First-principles data

r2SCAN+U, with Eu²⁺ and U = 5 eV predicts that Eu2BrClF2 (P21/m, #11) has a position of the lowest unoccupied 4f level (r2SCAN+U) of 12.7 eV and an energy position of the topmost occupied 4f state from r²SCAN+U of 2.1 eV.
r2SCAN+U, with Eu²⁺ and U = 5 eV gives EuBrF (Pnma, #62) a position of the lowest unoccupied 4f level (r2SCAN+U) of 12.7 eV and an energy position of the topmost occupied 4f state from r²SCAN+U of 2.1 eV.